With PBEsol+DMFT, we obtain for Sc3RhGaAl2Sn2 [Amm2] a γel of 6.723 mJ/(mol K²).

With PBEsol+DMFT, we obtain for Ti4B2SnPb [P2/m] a γel of 5.776 mJ/(mol K²).